Calculated properties

| compound | space group | method | result |
|---|---|---|---|
| Ti2Si5 | Fddd | r2SCAN | conventional cell volume 2347 Å³; number of formula units Z 24 |
| Bi2Pt3S6 | P-3m1 | r²SCAN+rVV10 | cell volume V 239.7 Å³; number of atoms in the cell 11 |